Simulation summary

Ca$_2$Pd$_3$Ge$_4$ (calcium palladium germanide) [Cmcm] / a learned potential, quasi-harmonic to first order, at constant pressure, on a structure that the potential relaxed and DFT didn't / heat capacity at constant pressure at 300 K by a learned potential: 219.6 J/(mol K)
Th$_2$(CN$_2$)N$_2$ [P$\bar{1}$] / PBEsol, harmonic, at constant volume / harmonic heat capacity at 298 K by PBEsol: 128.8 J/(mol K)
alpha-Ca / PET-OMAD-S (machine-learned potential) / mean linear thermal expansion coefficient at 300 K: 20.96 10⁻⁶/K / mean Grüneisen parameter at 300 K: 1.117 / heat capacity at constant pressure at 300 K: 24.82 J/(mol K) / entropy at 298.15 K: 41.76 J/(mol K) [lab value: linear thermal expansion coefficient 22.5 10⁻⁶/K (298 K), Grüneisen parameter 1.2, heat capacity 25.31 J/(mol K) (α, fcc, 298 K), standard entropy 41.588 J/(mol K) (alpha, fcc, 298.15 K)]
intermetallic CuAl$_3$ [R$\bar{3}$m] / DFT (PBEsol) / lowest optical phonon at the zone centre (negative if imaginary): 118.5 cm⁻¹ / mean linear thermal expansion coefficient at 300 K: 18.83 10⁻⁶/K / mean Grüneisen parameter at 300 K: 2.098 / heat capacity at constant pressure at 300 K: 95.48 J/(mol K) / entropy at 298.15 K: 114.72 J/(mol K)
BaH$_2$ (barium hydride) [Fm$\bar{3}$m] / DFT-LDA / lowest optical phonon at the zone centre (negative if imaginary): 566.9 cm⁻¹ / mean linear thermal expansion coefficient at 300 K: 8.464 10⁻⁶/K / mean Grüneisen parameter at 300 K: 0.663 / heat capacity at constant pressure at 300 K: 45.30 J/(mol K) / entropy at 298.15 K: 57.96 J/(mol K) [lab value: BaH2 (Pnma): heat capacity 46 J/(mol K) (298 K), standard entropy 15.4 cal/(mol K) (298 K)]
filled skutterudite BaOs$_4$Sb$_{12}$ / a learned potential, quasi-harmonic to first order, at constant pressure, on a structure that the potential relaxed and DFT didn't / heat capacity at constant pressure at 300 K by a learned potential: 413 J/(mol K)
In$_2$SbP [P$\bar{4}$m2] / DFT (PBEsol) / mean linear thermal expansion coefficient at 300 K: 5.177 10⁻⁶/K / mean Grüneisen parameter at 300 K: 0.620 / heat capacity at constant pressure at 300 K: 94.40 J/(mol K) / entropy at 298.15 K: 154.64 J/(mol K)
face-centered cubic Ir / DFT (PBE) / mean linear thermal expansion coefficient at 300 K: 6.765 10⁻⁶/K / mean Grüneisen parameter at 300 K: 2.524 / heat capacity at constant pressure at 300 K: 25.07 J/(mol K) / entropy at 298.15 K: 36.41 J/(mol K) [lab value: linear thermal expansion coefficient 6.5 10⁻⁶/K (fcc, 293 to 373 K), Grüneisen parameter 1.97, heat capacity 26 J/(mol K) (285 to 373 K, mean over the range), standard entropy 8.48 cal/(mol K) (fcc, 298 K)]